Computed values

1. MgGa3 [Pm-3m]: vdW-DF-cx cell volume 74.75 Å³, number of atoms in the cell 4, volume per atom 18.69 Å³
2. Si2CGe [Pmc2_1]: PET-MAD-S 1.6 (machine-learned potential) cell volume V (Z = 2) 118.7 Å³
3. SnGe [Pmma]: GFN1-xTB (tight binding) unit-cell volume 113.2 Å³, number of formula units Z 2
4. α-SrSiO3 [C2/c]: DFT (r2SCAN) unit cell volume 897.4 Å³, number of atoms in the cell 60
5. Na2Li2Se3S [P3m1]: DFT-PBE cell volume 177.8 Å³, number of formula units Z 1
6. MgZrI4 [P3m1]: DFT (r2SCAN) conventional cell volume (Z = 1) 204.8 Å³
7. K2NiCl3F [Immm]: r2SCAN+U unit-cell volume 313.6 Å³, number of formula units Z 2
8. Ti2N2FBr [Pmm2]: PBE+D3(BJ) unit cell volume 88.93 Å³, number of formula units Z 1, volume per atom 14.82 Å³